DFT results

r2SCAN with the gap of HSE06, with independent particles predicts that Nb2O7Tl2 (Ima2) (gap: HSE06, wavelength: 248, period: 100, width: 30, height: 150) has a film's refractive index n at 248 nm of 3.23 and a film's extinction coefficient k at 248 nm of 1.10.